Calculated properties

| compound | space group | method | result |
|---|---|---|---|
| Bi2EuLi3 | P-3m1 | DFT (r2SCAN) | volume of the unit cell (6 atoms) 145.3 Å³; volume per atom 24.22 Å³ |
| dirhenium heptoxide | P212121 | MACE-MPA-0 (a learned potential that was trained on PBE), at its own relaxed structure and not DFT's | volume of the conventional unit cell (Z = 8) 1282 Å³ |